Simulation summary

We ran r2SCAN on MgPdO₃ (magnesium palladium oxide) (R3c) (300 K) and found that its κ_L,a is 34 W m-1 K-1, its b-axis lattice thermal conductivity is 34 W m-1 K-1 and its lattice thermal conductivity along the c axis is 42 W m-1 K-1.

When Mg4PtAu2 (R-3m) is calculated with r2SCAN, the formation energy per atom is -0.66 eV per atom.

When the (0001) surface of SrMg5P4 (P-3m1) (ending in half a plane of Mg over P, from the bulk band edges) is calculated with HSE06, the surface electron affinity (EA) is 2.26 eV.

We ran r²SCAN+rVV10 on ZnSb₂ (zinc antimonide) (P4₃2₁2) and found that its Bader volume averaged over Zn sites is 19.6 Å3 and its Bader volume averaged over Sb sites is 36.2 Å3.

When Hf migration by the vacancy mechanism in TiO2 (P42/mnm) (rutile, on Ti's site, paired with a vacancy of Ti, charge -4) is calculated with HSE06, the migration barrier E_m in the [0 0 1] direction is 2.39 eV and the max. E_TS over solute jumps is 2.39 eV.

We ran r2SCAN on Ag3Cr2TiSe6 (C2/m) and found that its μ_Cr is 2.85 μ_B and its μ_Ti is -0.74 μ_B.

We ran r²SCAN+SOC on electrons in NbO2 (P2/c) (remark: The undoped crystal's own electrons and holes change the coefficient by 10 μV/K or more up to 10²¹ per cm³ at 300 K, up to 10²¹ at 600 K and up to 10²¹ at 900 K, and the second set's often at heavier doping and lower temperature too. Those values, of which some even have their sign reversed, hang on the overlap, and on giving electrons and holes the same relaxation time. r2SCAN can close a real gap) and found that its S at carrier concentration 1e+18 cm⁻³ and T = 300 K is 8 μV K⁻¹, its S at carrier concentration 1e+19 cm⁻³ and T = 300 K is 8 μV K⁻¹, its S at carrier concentration 1e+20 cm⁻³ and T = 300 K is 7 μV K⁻¹ and its S at carrier concentration 1e+21 cm⁻³ and T = 300 K is -15 μV K⁻¹.

When Mg4ZnCdO6 (C2/m) is calculated with HSE06, the calculated minimum direct energy gap is 4.242 eV.

When Ga₅N₂As₃ (R3m) is calculated with HSE06, the volume is 18.0 Å^3/atom.

We ran r2SCAN on intermetallic Pt₅Ag₃ (C2/m) and found that its Pt 5d contribution to N(E_F) in states per eV per Pt atom is 1.16 and its Ag 4d contribution to N(E_F) in states per eV per Ag atom is 0.12.

When intermetallic Nb₁₂IrGa₃ (Pmmm) is calculated with r2SCAN, the real dielectric function ε_1(633 nm) is -5.9 and the ε″(633 nm) is 33.

When the (111) face of NbH (niobium hydride) (Cccm) (terminated by H over 2 Nb) is calculated with r2SCAN, the tensile surface stress τ averaged over in-plane directions is 2.5 N/m.